First-principles data

crystal  space group  method  remark  result
Al$_2$GaMn  I4/mmm  DFT-r2SCAN  -  conventional cell volume (Z = 2) 117.1 Å³
BeCd$_4$MgSe$_2$Te$_4$  C2  PET-OMAD-S+D3(BJ) (machine-learned potential)  -  unit cell volume 682.8 Å³; number of atoms in the cell 24
Ge$_3$Pu  P4/mmm  DFT-PBEsol  -  cell volume 72.64 Å³; number of atoms in the cell 4
O$_2$SeY$_2$  I4/mmm  DFT (LDA)  -  cell volume V 166.9 Å³; number of formula units Z 2
half-Heusler FeTeTi  -  r²SCAN+rVV10  -  unit-cell volume (12 atoms) 197.8 Å³
O$_6$ScSn$_2$Ta  Pmm2  SevenNet-0 (machine-learned potential)  -  conventional cell volume (Z = 1) 142.5 Å³
Al$_2$As$_3$In$_2$P  Pm  DFT (LDA)  -  unit cell volume 192.9 Å³; number of formula units Z 1
Ca$_3$Fe$_4$SbSn$_{12}$  Ama2  DFT-r2SCAN  -  unit cell volume 1863 Å³; number of formula units Z 4
N$_4$PbSnZn$_2$  Pmn2$_1$  DFT-HSE06  -  cell volume V 223.2 Å³; number of formula units Z 2; volume per atom 13.95 Å³
Mo$_3$S$_4$Se$_2$  Cmcm  DFT-r2SCAN  -  unit cell volume 718.9 Å³; number of atoms in the cell 36
Cd$_4$S$_3$Te$_2$Zn  Cm  DFT-PBEsol  -  unit cell volume 541.3 Å³; number of formula units Z 2
N$_3$Nb$_2$V  C2/m  DFT-PBEsol  -  cell volume V (Z = 4) 234.6 Å³; volume per atom 9.775 Å³
In4GaAs2P3  I-4m2  DFT-PBE  -  conventional cell volume 530.1 Å³; number of atoms in the cell 20
CoLu$_3$O  R-3c  DFT-PBEsol  -  volume of the conventional unit cell (hexagonal axes) 524.6 Å³; number of atoms in the cell 30
Ni$_2$Si$_2$Sr  I4/mmm  optB88-vdW  -  conventional cell volume (Z = 2) 168.7 Å³; volume per atom 16.87 Å³
AgPt$_8$  P-31m  DFT-r2SCAN  -  cell volume (9 atoms) 138.9 Å³
rhombohedral BaO$_3$Ti  R3m  rigid-ion Morse (force field)  doubtful  unit cell volume (hexagonal axes, Z = 3) 192.3 Å³; volume per atom 12.82 Å³
HT-GePtTi  -  DFT-r2SCAN  -  volume of the unit cell 186.8 Å³; number of formula units Z 4; volume per atom 15.57 Å³
AlGdO$_3$  R-3c  MACE-MPA-0 (machine-learned potential)  -  unit-cell volume (hexagonal axes, Z = 6) 315.9 Å³
C6H4F3N  P212121  r²SCAN+rVV10  -  cell volume (56 atoms) 559.4 Å³; volume per atom 9.990 Å³
GaO$_3$Ti  R3c  DFT (LDA)  -  cell volume (hexagonal axes) 297.8 Å³; number of formula units Z 6; volume per atom 9.926 Å³
AlAsGaSb  P3m1  DFT-PBE  -  cell volume 108.0 Å³; number of formula units Z 1
LiK2AlCl6  Fm-3m  DFT-HSE06  -  conventional cell volume (40 atoms) 941.3 Å³
TiNbO4(OH)  Pnma  HSE06+D3  -  conventional cell volume (32 atoms) 401.6 Å³
BiSbSe$_5$Sn$_2$  Cmc2$_1$  PET-OMat-S (machine-learned potential)  -  volume of the unit cell (Z = 4) 1121 Å³
Co$_3$LuTi$_2$  P4/mmm  DFT-r2SCAN  -  volume of the conventional unit cell 87.93 Å³; number of atoms in the cell 6
HgS$_3$TeZn$_3$  Cm  DFT-r2SCAN  -  cell volume V (16 atoms) 371.6 Å³
Rb3AuO2  P42/mnm  r²SCAN+rVV10  -  volume of the unit cell (Z = 2) 294.7 Å³
La$_9$Ni$_2$Sb$_8$  P31m  DFT-r2SCAN  -  conventional cell volume 625.1 Å³; number of atoms in the cell 19
Ni$_3$PdSi$_8$  Cmmm  DFT-PBE  -  unit cell volume (24 atoms) 340.5 Å³; volume per atom 14.19 Å³
AlNa$_2$O$_4$V  P2/m  DFT-r2SCAN  not the ground state  volume of the unit cell (Z = 1) 79.08 Å³
Co$_3$Fe$_2$Pd$_3$  P3m1  SevenNet-0 (machine-learned potential)  -  unit-cell volume 106.5 Å³; number of atoms in the cell 8